First-principles data

compound, space group, functional, 50 K vibrational entropy [J/(mol K)], 100 K vibrational entropy [J/(mol K)], 200 K vibrational entropy [J/(mol K)], 298 K vibrational entropy [J/(mol K)], 600 K vibrational entropy [J/(mol K)], 1000 K vibrational entropy [J/(mol K)], measured
Nb4Co2C, Fd-3m, r²SCAN, 11.2, 51.8, 130.9, 189.0, 301.7, 389.2, -
CaLaMnMoO6, Pc, r2SCAN+U, 15, 57, 147, 221, 376, 499, -
Gd3Au3Bi4, I-43d, r2SCAN+rVV10, 99, 229, 389, 486, 659, 786, -
δ-chromium (Cr), -, r²SCAN, 0.5, 4.1, 14.1, 22.3, 38.6, 51.1, "Cr (cubic, Im-3m): standard entropy 24 J/(mol K)"
rubidium perbromate (RbBrO4), Pnma, r²SCAN, 37.8, 81.0, 140.4, 182.4, 271.2, 343.2, -
potassium europium double molybdate (KEuMo2O8), P-1, r²SCAN, 25, 83, 191, 275, 452, 596, -
Rb3Sc3ThTe8, R-3m, r2SCAN+rVV10, 125, 298, 530, 672, 930, 1120, -
Ga8As7P, F-43m, r²SCAN, 51, 162, 360, 501, 768, 970, -
InSnVF6, P1, r2SCAN+U+rVV10, 43.2, 104.4, 206.1, 279.9, 425.7, 538.2, -
ZrTiN2, P4/mmm, r²SCAN, 2.4, 14.8, 46.4, 74.4, 135.2, 184.0, -
NaNbO2, P6_3/mmc, r²SCAN, 1.2, 10.0, 37.6, 64.8, 125.2, 174.0, -
Mg30CdZnO32, P4/mmm, r²SCAN, 13, 102, 499, 915, 1862, 2643, -